Simulation summary

## MgAg2F8 (I422)
PET-MAD-S 1.6 (machine-learned potential) results
cell volume (22 atoms): 283.4 Å³

## Sr2HfPbO6 (P4/mmm)
GGA-PBE results
unit cell volume: 149.1 Å³
number of atoms in the cell: 10

## Sc2S (I4/mmm)
PET-OMAD-S (machine-learned potential) results
unit cell volume (12 atoms): 202.8 Å³

## anatase TiO2 (I41/amd)
Buckingham (force field) results
unit cell volume: 136.0 Å³
number of formula units Z: 4